Calculated properties

We ran r2SCAN meta-GGA on Tc2O2F3 [No. 15] and found that its E above hull is 0.0 meV atom⁻¹, its atomisation energy per atom is 5.02 eV/atom and its density ρ is 5.84 g cm⁻³.
When TlLa3O6 [Cmc21] is calculated with r2SCAN meta-GGA, the average Bader volume per Tl atom is 19.8 Å³, the average Bader volume per La atom is 18.8 Å³ and the average Bader volume per O atom is 15.1 Å³.
We ran r2SCAN meta-GGA on Sr3NF3 [Pm-3m] and found that its nitrogen 2p occupation number per atom is 4.9, its occupied N 2p band centre relative to the VBM is -1.10 eV, its fluorine 2p occupation number per atom is 5.8 and its occupied F 2p band centre relative to the VBM is -6.20 eV.
We ran r2SCAN meta-GGA on Ce6Pd16Al7 [Fm-3m] (remark: the magnetic order is undecided) and found that its magnetization M is 0.00 μ_B/atom.
When interstitial H next to interstitial H in 2H-MoS2 [P63/mmc] is calculated with HSE06 hybrid DFT, the binding energy of the complex (positive = bound) for H(i)^× + H(i)^× → (H(i)-H(i))^× is 2.18 eV.
When the tetragonal CuPN2(101)/cubic CuI(110) heterojunction is calculated with r2SCAN+rVV10 with HSE06 band edges, the Ev(CuPN2) - Ev(CuI) is -0.675 eV and the Ec(CuPN2) - Ec(CuI) is 0.0580 eV.
When cesium diuranate [No. 12] is calculated with r2SCAN meta-GGA, the cesium 5p occupation number per atom is 5.9, the occupied Cs 5p band centre relative to the VBM is -7.01 eV, the uranium 6d occupation number per atom is 1.7, the occupied U 6d band centre relative to the VBM is -3.37 eV, the uranium 5f occupation number per atom is 2.5 and the occupied U 5f band centre relative to the VBM is -2.05 eV.
When Sc4Mg3Zr [No. 123] is calculated with r2SCAN meta-GGA, the hyperbolic bandwidth is 0.00 eV and the mean ε2 over 800–2500 nm (interband only, no Drude term) is 37.
We ran r2SCAN meta-GGA on RuIr5Ga4 [No. 123] and found that its R at λ = 450 nm is 50 %, its R at λ = 550 nm is 56 %, its R at λ = 633 nm is 62 % and its R at λ = 650 nm is 62 %.
We ran r2SCAN with independent particles and HSE06's gap, at 589 nm on BaY2O4 [Pnma] (gap: HSE06, wavelength: 589, thickness: 500) and found that its refractive index at 589 nm (for photon energies below the direct gap) is 1.976 and its Δn at 589 nm (for hν < direct Eg) is 0.025.
When AgCd2PaO6 [No. 12] is calculated with HSE06 hybrid DFT, the calculated minimum direct energy gap is 2.73 eV, the calculated Eg^SOC is 2.45 eV and the calculated min. direct gap (incl. SOC) is 2.54 eV.
We ran r2SCAN+rVV10 on Li3Sc3TiTe8 [No. 166] and found that its Sc NQCC (absolute value) is 3.83 MHz, its highest ν_NQR(Sc) is 0.818 MHz, its electric field gradient Vzz at Ti is -1.04 ×10²¹ V/m², its asymmetry parameter η of the Ti EFG tensor is 0.00, its Ti NQCC (absolute value) is 6.24 MHz and its highest ν_NQR(Ti) is 1.34 MHz.